Computed values

r2SCAN+rVV10 gives Hf1 Sr1 Te3 (space group C2/m, monoclinic) (remark: without LO-TO splitting) a highest optical phonon frequency at Γ of 167 1/cm.